{"formula": "Si-Ti-Sc-O-N glass (cation ratio Si:Ti:Sc = 84:10:6, N/(N+O) = 0.1)", "xc": "hybrid DFT (HSE06)", "remark": "a learned potential made the glass", "calculated gap with tail states [eV]": 3.740}
{"formula": "Si-Ti-O-N glass (cation ratio Si:Ti = 92:8, N/(N+O) = 0.33)", "xc": "hybrid DFT (HSE06)", "remark": "a learned potential made the glass", "calculated gap with tail states [eV]": 3.488}
{"formula": "AlSrSiOx glass (Al:Sr:Si = 41:30:29)", "xc": "hybrid DFT (HSE06)", "remark": "a learned potential made the glass", "calculated gap with tail states [eV]": 5.226}
{"formula": "SrSiYOx glass (Sr:Si:Y = 49:41:10)", "xc": "hybrid DFT (HSE06)", "remark": "a learned potential made the glass", "calculated gap with tail states [eV]": 5.400}